Calculated properties

crystal & space group & system & functional & remark & result & measured \\
\hline
Ca2CuHfSe5 & Cmc21 & - & r²SCAN & - & energy above hull 84 meV/atom; cohesive energy 4.52 eV/atom; states at Fermi level 0.34 per eV per atom; unenhanced Sommerfeld coefficient 7.29 mJ/(mol K²); density 5.70 g/cm³; formation energy with spin-orbit coupling -1.512 eV/atom & - \\
TaMoCo2 & Cmmm, #65 & - & r²SCAN & - & lowest optical phonon at the zone centre (negative if imaginary) 63.04 cm⁻¹; mean linear thermal expansion coefficient at 300 K 7.869 10⁻⁶/K; mean Grüneisen parameter at 300 K 2.010; heat capacity at constant pressure at 300 K 97.40 J/(mol K); entropy at 298.15 K 129.44 J/(mol K) & - \\
WSe2 & P63mc & - & r2SCAN+rVV10 & - & isochoric heat capacity (50 K) 16.2 J/(mol K); isochoric heat capacity (100 K) 42.0 J/(mol K); isochoric heat capacity (200 K) 63.3 J/(mol K); isochoric heat capacity (298 K) 69.3 J/(mol K); isochoric heat capacity (600 K) 73.5 J/(mol K); isochoric heat capacity (1000 K) 74.4 J/(mol K) & WSe2 (P63/mmc): heat capacity 72.6 J/(mol K) (298.15 K) \\
Ti2Ru(010) & Cmcm, #63 & film 6.6 angstroms in thickness & PBEsol+DMFT & - & electronic heat capacity coefficient γ 12.543 mJ/(mol K²) & - \\
La3FeAlS7 & P63 & - & r²SCAN & - & vibrational entropy (50 K) 40 J/(mol K); vibrational entropy (100 K) 125 J/(mol K); vibrational entropy (200 K) 271 J/(mol K); vibrational entropy (298 K) 376 J/(mol K); vibrational entropy (600 K) 575 J/(mol K); vibrational entropy (1000 K) 726 J/(mol K) & - \\
SrNp2F12 & I4/mcm & - & r²SCAN & - & vibrational entropy (50 K) 51 J/(mol K); vibrational entropy (100 K) 144 J/(mol K); vibrational entropy (200 K) 308 J/(mol K); vibrational entropy (298 K) 430 J/(mol K); vibrational entropy (600 K) 672 J/(mol K); vibrational entropy (1000 K) 858 J/(mol K) & - \\
rock-salt SrO & - & - & DFT-LDA & - & mean linear thermal expansion coefficient at 300 K 11.27 10⁻⁶/K; mean Grüneisen parameter at 300 K 1.558; heat capacity at constant pressure at 300 K 45.30 J/(mol K); entropy at 298.15 K 53.18 J/(mol K) & linear thermal expansion coefficient 13.53 10⁻⁶/K (cubic, 298 to 1273 K), Grüneisen parameter 1.74, heat capacity 45 J/(mol K) (298 K), standard entropy 54.4 J/(mol K) (298 K) \\
amorphous Se-Sb-Ge (30 at.% Sb and 9 at.% Ge, balance Se) & - & - & r2SCAN+rVV10 & a learned potential made the glass & vibrational entropy at 300 K 5.26 k_B per atom; zero-point energy 23.6 meV/atom & - \\